When Rb2SiAs2 (space group #72) is calculated with AMSET (on r2SCAN's bands), the electron drift mobility in the PV cell is 13.1 cm2/V·s and the μp in the cell is 7.8 cm2/V·s.